{"compound": "Mg₂Ni₃O₈", "space_group": "P6₃mc", "system": "temperature: 300, bands: hse06, doping: 19", "method": "Boltzmann transport at a constant relaxation time (r²SCAN's bands fitted to HSE06's, with spin-orbit coupling)", "Seebeck coefficient at 300 K and a hole concentration of 10¹⁹ cm⁻³ in the constant relaxation time approximation [μV/K]": 503, "m*_cond (10¹⁹ holes/cm³, 300 K) [m_0]": 3.76, "Nv*K* (p-type, 10¹⁹ cm⁻³, 300 K)": 1.5, "peak thermoelectric power factor (PF) for holes at 300 K with a constant relaxation time of 10 fs [μW/(cm K²)]": 10.8, "p-type PF_max (best axis, 300 K, τ = 10 fs) [μW/(cm K²)]": 12.9, "p-type power factor anisotropy at 300 K (best-axis peak over worst-axis value at the same doping)": 2.0}